First-principles data

CCSD(T) embedded in RPA+ gives F hopping between interstitial positions in rutile stannic oxide (singly negative) (remark: this method missed its lab check) a migration barrier (along [0 0 1]) of 0.09 eV.
r²SCAN predicts that Li<sub>2</sub>PaCoH<sub>8</sub> (P2/m) has a field gradient Vzz (Li) of 0.06 ×10²¹ V/m², a field gradient's asymmetry (Li) of 0.40, a quadrupole coupling size (Li) of 0.061 MHz, a highest NQR line (Li) of 0.031 MHz, a field gradient Vzz (Co) of 4.88 ×10²¹ V/m² and a field gradient's asymmetry (Co) of 0.02.
r²SCAN predicts that Y<sub>3</sub>IrPd<sub>2</sub>Sn<sub>3</sub> (P-62m) has a volume of 22 Å³ per atom.
r²SCAN predicts that a random alloy of LaY0.75In0.25O3 (Pnma) has a mixing energy of 3.3 meV/atom, an interaction parameter of 0.088 eV per shared site, a density of 6.26 g/cm³ and a volume above Vegard's law of 0.0 %.
r²SCAN gives K<sub>7</sub>Ag<sub>3</sub>O<sub>8</sub> (P1) an energy above hull of 0.0 meV/atom, a cohesive energy of 3.08 eV/atom and a density of 3.56 g/cm³.
r²SCAN gives Mg<sub>5</sub>Zn (P4/mmm) a states at the Fermi level per eV per atom of its element (Zn 3d) of 0.005.
rMS-RPBEl gives V7Rh (I4/mmm) (-3% biaxial strain in the (001) plane) a volume of 13 Å³ per atom.
r²SCAN predicts that HfBe<sub>5</sub> (P6/mmm) has a percent change of axes for 1 percent of volume (a) of 0.32 and a percent change of axes for 1 percent of volume (c) of 0.36.